compound; symmetry; method; hole effective mass along the a axis [m₀]; b-axis hole effective mass [m₀]; out-of-plane hole effective mass (⊥ ab) [m₀]
monoclinic Cs₂Tm₂HfTe₆; C2/m; r2SCAN+rVV10; 0.30; 0.30; 11